{"formula": "monoclinic Ge1 H2 Mg1 O4", "sg": "Pm, No. 6", "xc": "r²SCAN+rVV10", "unit cell volume (8 atoms) [Å³]": 62.40}
{"formula": "orthorhombic Pd5 Pt1 Si3", "sg": "Amm2, No. 38", "xc": "PET-OMat-S (machine-learned potential)", "unit cell volume (18 atoms) [Å³]": 261.5}
{"formula": "AuIn2Cu2Sb", "sg": "R-3m", "xc": "PET-OMAD-S (machine-learned potential)", "unit cell volume (hexagonal axes, 18 atoms) [Å³]": 352.3, "volume per atom [Å³]": 19.57}
{"formula": "Rh4Cu2Ag3", "sg": "Immm", "xc": "PBEsol", "unit cell volume [Å³]": 253.9, "number of formula units Z": 2}